Task: estimate the MACE-MPA-0 (machine-learned potential) result for magnesium zinc oxide (Mg2ZnO3) in C2/m.
Answer: volume of the conventional unit cell (Z = 4) 235.1 Å³

Q: What does DFT (LDA) give for intermetallic LaZrNi4Ga2 in P-6m2?
A: The volume of the conventional unit cell (8 atoms) is 122.3 Å³.

Task: estimate the DFT (PBEsol) result for zirconium nitride (Zr2N) in P42/mnm.
Answer: volume of the conventional unit cell (Z = 2) 94.37 Å³ and volume per atom 15.73 Å³

Q: What does DFT (r2SCAN) give for magnesium titanium oxide (MgTi2O4) in Cmcm?
A: The volume of the conventional unit cell is 272.9 Å³, the number of formula units Z is 4 and the volume per atom is 9.748 Å³.